Simulation summary

| compound | space group | case | method | remark | result |
|---|---|---|---|---|---|
| Ca3ZnAl3Si2 | P-62m, #189 | - | DFT-r2SCAN | - | plasma frequency 3.21 eV; rms Fermi velocity 4.92 ×10⁵ m/s; resistivity times mean free path 25.0 ×10⁻¹⁶ Ω m²; lowest plasma frequency 2.99 eV; highest plasma frequency 3.32 eV; resistivity times mean free path along best axis 24.3 ×10⁻¹⁶ Ω m² |
| CsBSe3 | P21/c | - | r²SCAN+rVV10 | - | hole mass (at 7° from the normal to the bc plane) 1.1 m_e; hole mass (along b) 1.4 m_e; hole mass (at 7° from c) 2.1 m_e |
| stephanite (Ag5SbS4) | - | S-site vacancy, site 4a at 0 0.03 0.65 | r²SCAN with HSE06 band edges | further charges may be stable; From another starting structure this defect rearranged the whole cell, so a lower form exists, its energies are upper limits, and its levels may be wrong | transition level above valence band (+2/0) 0.34 eV; transition level below conduction band (+2/0) 1.22 eV |
| Ga6AsP3Sb2 | P1, #1 | - | DFT-r2SCAN | - | density 4.939 g/cm³; mean distance to the nearest neighbour 2.415 Å; lattice constant a 6.990 Å; lattice constant b 6.991 Å; lattice constant c 6.993 Å; mean distance from the Ga site to its 4 nearest neighbours 2.476 Å |
| SrCu4F12 | Im-3, #204 | - | DFT-r2SCAN | - | mean Bader basin volume (Sr) 14.6 Å³; mean Bader basin volume (Cu) 7.7 Å³; mean Bader basin volume (F) 13.8 Å³ |
| HfO2 | Pca21, #29 | substitutional Sr on the Hf site complexed with substitutional Y on the Hf site | DFT-HSE06 | the host may rearrange around Sr_Hf–Y_Hf(+2); the host may rearrange around Sr_Hf–Y_Hf(+1) | transition level above valence band (+2/+1) 0.41 eV; transition level below conduction band (+2/+1) 5.68 eV |
| Na3TaF8 | C2/c, #15 | - | DFT-r2SCAN | - | field gradient Vzz (Ta) 19.4 ×10²¹ V/m²; field gradient's asymmetry (Ta) 0.51; quadrupole coupling size (Ta) 1486 MHz; highest NQR line (Ta) 310 MHz |
| CaCu4In | F-43m, #216 | +1.5% uniaxial strain along [001] | BLYP | - | computed band gap 0.0 eV |
| PtGeS4 | P2/m, #10 | - | DFT-HSE06 | - | computed band gap 1.8 eV |
| Na2LiAgI4 | Pmn21 | - | r²SCAN+rVV10 | - | electrons per atom (filled shells, Ag 4d) 10; band centre from the valence band top (filled shells, Ag 4d) -2.11 eV; electrons per atom (filled shells, I 5p) 5.7; band centre from the valence band top (filled shells, I 5p) -1.29 eV |
| La6Au2S | P21/c | - | DFT-r2SCAN | - | nearest neighbours (La–S) 2.90 Å; nearest neighbours (La–Au) 3.06 Å |
| BaCrS3 | Pnma, #62 | - | DFT-r2SCAN | - | shear modulus 10.3 GPa; Young's modulus 28.8 GPa; Poisson ratio 0.40; density 4.29 g/cm³; hydrostatic bulk modulus 48.7 GPa; universal anisotropy index 18 |
| BrF4·2HF | Pc, #7 | - | r²SCAN+rVV10 | - | formation energy -1.2 eV per atom |
| YScPd2Ga2 | P-3m1, #164 | - | DFT-r2SCAN | - | colour CIELAB (L*) 74; colour CIELAB (a*) 6; colour CIELAB (b*) 6; colour CIELAB (C*) 8 |
| Na2Ba3Pd | Cmmm, #65 | - | DFT-r2SCAN | - | unscreened plasma energy of free electrons 2.76 eV; least unscreened plasma energy over polarisations 2.30 eV; lowest plasmon 5.97 eV; plasmonic quality −ε1/ε2 at 633 nm 1.1; sunlight absorbed by an opaque piece 41 %; daylight through a 10 nm film 60 % |
| ordered MnAl1.5Ga1.5 | Cmm2, #35 | - | DFT-HSE06 | doubtful: it includes the strain energy of another functional's geometry | energy relative to the C222 order 8.064 meV/atom |
| CdGaSbS | R3m, #160 | - | DFT-r2SCAN | - | mean electron effective mass 0.09 electron masses |
| Sc2Mg2Pd3 | R-3m, #166 | - | DFT-r2SCAN | - | states at the Fermi level 0.57 per eV per atom |
| K2MnCr2Se6 | C2/m, #12 | - | r²SCAN+rVV10 shifted to the HSE06 gap | - | computed onset above band gap 0.29 eV; onset of direct absorption at 10 per μm 1.47 eV; direct absorption at 589 nm 14 per μm; efficiency of an ideal solar cell 0.5 μm thick by direct absorption 13.3 % |
| half-Heusler YNiSb | - | - | r²SCAN+rVV10 | - | lattice thermal conductivity in its best direction at 300 K by the Boltzmann equation in r2SCAN 9.77 W/(m K) |
| Sc2TaPt9 | P4/mmm, #123 | - | the Boltzmann equation for a metal (r²SCAN, scaled by Ziman's formula, with PBEsol's spin-orbit correction) | - | phonon-limited resistivity at 77 K by Ziman's formula in r2SCAN, with any correction for spin-orbit coupling 3.79 μΩ cm |
| MgHf2ZrIr4 | R-3m, #166 | - | DFT-r2SCAN | - | absorption of a small sphere in water (400 to 700 nm) 14 μm²/μm³; absorption of a small sphere in water (700 to 1350 nm) 7.3 μm²/μm³ |
| Na2C2O4 | P21/c, #14 | conduction electrons | r²SCAN with spin–orbit coupling | - | Seebeck coefficient at 900 K (doping 1e+18 per cm³) -771 μV/K; Seebeck coefficient at 900 K (doping 1e+19 per cm³) -572 μV/K; Seebeck coefficient at 900 K (doping 1e+20 per cm³) -375 μV/K; Seebeck coefficient at 900 K (doping 1e+21 per cm³) -182 μV/K |
| MgHgO2 | R-3m | Li on Hg's site | r²SCAN with HSE06 band edges | further charges may be stable | zero phonon line (electron capture at charge 0) 2.05 eV; relaxation energy (electron capture at charge 0) 0.64 eV; mean phonon energy (electron capture at charge 0) 47 meV; lower bound on the Huang Rhys factor (electron capture at charge 0) 13.7; classical barrier to nonradiative capture (electron capture at charge 0) 0.76 eV; emission peak if radiative (electron capture at charge 0) 1.40 eV |
| Sn3PtS7Te | R3m, #160 | substitutional Nb on the Pt site, 1 in 4 | r²SCAN+rVV10 | - | substitution energy -1.6 eV |
| Y3IrSi3 | C2/m, #12 | - | DFT-r2SCAN | - | shear modulus 74.4 GPa; Young's modulus 182 GPa; Poisson ratio 0.22; density 6.38 g/cm³; hydrostatic bulk modulus 108 GPa; universal anisotropy index 0.14 |
| MnBe2Si | R3m, #160 | (11-20) face | DFT-PBEsol | - | surface energy 1.5 J/m² |
| Ag2CdGeTe4 | I-4 | - | DFT-r2SCAN | - | electronic permittivity by r2SCAN 11.76 |
| BaF | R-3m | - | DFT-r2SCAN | - | interband ε2 (0.5 eV) 27; interband ε2 (0.75 eV) 17; interband ε2 (1 eV) 11; interband ε2 (1.25 eV) 9.0; interband ε2 (1.5 eV) 8.9; interband ε2 (2 eV) 6.0 |
| BaYCuTe2S | Cmcm, #63 | conduction electrons | HSE06 with spin–orbit coupling | - | highest power factor over relaxation time (300 K) 3.0 ×10¹⁰ W/(m K² s); highest power factor over relaxation time (600 K) 8.3 ×10¹⁰ W/(m K² s); highest power factor over relaxation time (900 K) 15 ×10¹⁰ W/(m K² s) |
| La3AgZn2 | P4/mmm | - | DFT-r2SCAN | - | bulk modulus 51 GPa |
| SrNiS3 | P63/mmc, #194 | - | DFT-HSE06 | - | formation energy -0.9 eV per atom |